First-principles data

Within PBEsol, harmonic, on the crystal relaxed again in that, sulvanite Cu3VS4 (P-43m) is found to have a highest phonon at Γ with LO-TO splitting of 457 cm⁻¹. Within rev-vdW-DF2, SrFe2As2 (I4/mmm) (remark: the same as without the splitting, since it is a metal in rev-vdW-DF2) is found to have a highest phonon at Γ with LO-TO splitting of 292 cm⁻¹. Within revPBE+D3, zinc-blende InP is found to have a highest phonon at Γ with LO-TO splitting of 340 cm⁻¹ and a LO phonon at Γ of 340 cm⁻¹. When InP (F-43m) is measured, the zone-centre LO phonon is 345 cm⁻¹ (zincblende). Within revPBE, V2AlC MAX phase (P63/mmc) (remark: the same as without the splitting, since it is a metal in revPBE) is found to have a highest phonon at Γ with LO-TO splitting of 686 cm⁻¹. Within DFT (PBE), YbTe (Fm-3m) (remark: the same as without the splitting, since it is a metal in PBE) is found to have a highest phonon at Γ with LO-TO splitting of 111 cm⁻¹. Experiment gives it a zone-centre LO phonon of 145 cm⁻¹ (IR). Within SCAN, AlB2-type MgB2 (P6/mmm) (remark: the same as without the splitting, since it is a metal in SCAN) is found to have a highest phonon at Γ with LO-TO splitting of 702 cm⁻¹. Within BLYP, CsCl-type CsI (Pm-3m) is found to have a highest phonon at Γ with LO-TO splitting of 72.4 cm⁻¹ and a LO phonon at Γ of 72.4 cm⁻¹. In experiments on CsI (Pm-3m), the zone-centre LO phonon is 85 cm⁻¹ (CsCl type, infrared reflectivity oscillator fit). Within RPBE, perovskite KCuF3 (I4/mcm) is found to have a highest phonon at Γ with LO-TO splitting of 490 cm⁻¹.